Simulation summary

[DFT-r2SCAN] Cu0.25Ag0.75CrSe2 in R3m, random alloy: mixing energy = 13.1 meV/atom, interaction parameter = 0.280 eV per shared site, net spin moment = 0.00 μB/atom, density = 6.15 g/cm³, volume above Vegard's law = 0.2 %
[DFT-r2SCAN] YMgAl0.476In0.524 in P-62m, random alloy: mixing energy = 1.8 meV/atom, interaction parameter = 0.021 eV per shared site, density = 4.19 g/cm³, volume above Vegard's law = 0.0 %
[DFT-r2SCAN] Sc0.75Ti0.25B2 in P6/mmm, disordered solid solution: mixing energy = 16.7 meV/atom, interaction parameter = 0.268 eV per shared site, density = 3.86 g/cm³, volume above Vegard's law = -0.1 %
[DFT-r2SCAN] Th0.75Zr0.25Ge2 in Cmcm, disordered solid solution: mixing energy = 40.9 meV/atom, interaction parameter = 0.654 eV per shared site, density = 8.47 g/cm³, volume above Vegard's law = 0.8 %